Computed values

| crystal | symmetry | method | remark | result |
|---|---|---|---|---|
| Zn₅S₃Se₂ | R3m | PBEsol | - | unit cell volume (hexagonal axes) 614.4 Å³; number of atoms in the cell 30 |
| ZnH3CPO4 | R-3 | r²SCAN | - | unit cell volume (hexagonal axes) 1726 Å³; number of formula units Z 18 |
| CaMg₂Bi₂ | P-3m1 | r²SCAN | - | unit cell volume 150.4 Å³; number of formula units Z 1 |
| WCl₆ | R-3 | MACE-MPA-0+D3(BJ) (machine-learned potential) | - | unit cell volume (hexagonal axes) 559.8 Å³; number of atoms in the cell 21; volume per atom 26.66 Å³ |
| TaCu | P-6m2 | PBE | - | unit cell volume (2 atoms) 31.31 Å³ |
| Hf3B2 | P4/mbm | r²SCAN | - | unit cell volume (Z = 2) 145.5 Å³ |
| La₇Sc₈ThO₂₄ | P-1 | r²SCAN | - | unit cell volume 1067 Å³; number of formula units Z 2; volume per atom 13.34 Å³ |
| Pb2MnO4 | P-421c | r2SCAN0 | - | unit cell volume (Z = 8) 836.6 Å³; volume per atom 14.94 Å³ |
| C₁₀H₄F₂I₂N₂ | C2/c | r2SCAN+rVV10 | - | unit cell volume 1133 Å³; number of formula units Z 4; volume per atom 14.16 Å³ |
| Sc₂RuPd | P4/mmm | r²SCAN | - | unit cell volume 67.92 Å³; number of atoms in the cell 4 |
| rock-salt CdO | - | vdW-DF-cx | - | unit cell volume 103.7 Å³; number of atoms in the cell 8; volume per atom 12.96 Å³ |
| Ba₂BiTaO₆ | R-3 | SevenNet-0 (machine-learned potential) | - | unit cell volume (hexagonal axes) 487.5 Å³; number of formula units Z 3 |
| HfCo6Sn | P4/mmm | mBEEF | doubtful | unit cell volume 105.6 Å³; number of atoms in the cell 8 |
| LaLuTa₂O₈ | C2 | PBE0-1/3 | - | unit cell volume 305.3 Å³; number of atoms in the cell 24 |
| CdGaF₆ | R-3 | PBEsol | - | unit cell volume (hexagonal axes) 320.5 Å³; number of atoms in the cell 24 |
| NaInO₂ | R-3m | SevenNet-l3i5 (machine-learned potential) | - | unit cell volume (hexagonal axes) 155.4 Å³; number of formula units Z 3; volume per atom 12.95 Å³ |
| Cd₃Be₂S₄Te | R3m | PBEsol | - | unit cell volume (hexagonal axes, 30 atoms) 658.7 Å³ |
| CrRhNi6 | P4/mmm | PET-OMat-S (machine-learned potential) | - | unit cell volume 90.81 Å³; number of atoms in the cell 8 |
| Mn₂Fe₃Ni₅ | P2/m | PBE | - | unit cell volume 117.1 Å³; number of atoms in the cell 10 |
| Li₂TiN₂ | P-3m1 | PBEsol | - | unit cell volume (5 atoms) 43.26 Å³ |
| Sr2CaMgCu4Sb4 | C2/m | PET-OMAD-S (machine-learned potential) | - | unit cell volume 546.7 Å³; number of atoms in the cell 24 |
| InGaTeSe | P6₃mc | HSEsol | - | unit cell volume 239.5 Å³; number of atoms in the cell 8; volume per atom 29.94 Å³ |
| Ba₂TiZrO₆ | P4/mmm | CHGNet 0.3.0 (machine-learned potential) | - | unit cell volume (10 atoms) 143.1 Å³ |
| TaNbO5 | I4mm | PBE | - | unit cell volume 267.7 Å³; number of formula units Z 2 |
| Ta₃NbCo₄Ge₄ | P-43m | r²SCAN | - | unit cell volume 181.8 Å³; number of formula units Z 1 |
| Ba₂Ru₂O₇ | Fd-3m | PET-OMat-S (machine-learned potential) | - | unit cell volume 1268 Å³; number of formula units Z 8 |
| KAuSe | Cmcm | PET-OMAD-S (machine-learned potential) | - | unit cell volume (Z = 4) 348.7 Å³ |
| Cs₃ReF₈ | P6₃mc | r²SCAN | - | unit cell volume (Z = 2) 481.0 Å³ |
| CsLiTe | P-6m2 | PBEsol+D3(BJ) | - | unit cell volume (Z = 1) 101.9 Å³ |
| CoNiCu | P3m1 | PBE | - | unit cell volume (3 atoms) 33.69 Å³ |
| Sc₁₀Sb₃As₅Te₂ | Amm2 | MACE-MPA-0 (machine-learned potential) | - | unit cell volume (40 atoms) 929.4 Å³; volume per atom 23.23 Å³ |
| GaBAsSb | R3m | PBE+D3(BJ) | - | unit cell volume (hexagonal axes, Z = 3) 247.6 Å³ |